Computed values

Compound  Space group  Theory  Remark  Total magnetic moment [μB/formula unit]
Ce3NiGe2  No. 62  r²SCAN  -  3.94
Dy3MgC  No. 221  r²SCAN+rVV10  4f moments left out  1.12
VCu3  No. 194  BLYP  -  0.00
LiNiMnRuO6  No. 146  r²SCAN+U  -  4.0
NiAsO3  No. 1  r²SCAN+U  -  0.00
LaBiOSe2  No. 129  r²SCAN+D4  -  0.00
EuTeS3  No. 11  r²SCAN+D3  -  6.91
MnNiCu2  No. 139  vdW-DF-cx  -  4.14
Ag3P11  Cm  r²SCAN  -  0.00
TiCo4Be3  P4/mmm  r²SCAN  -  0.00
PdNi2In  No. 123  PBEsol  another spin order may be lower  0.60
Sc2BeC2  No. 139  r²SCAN+rVV10  -  0.00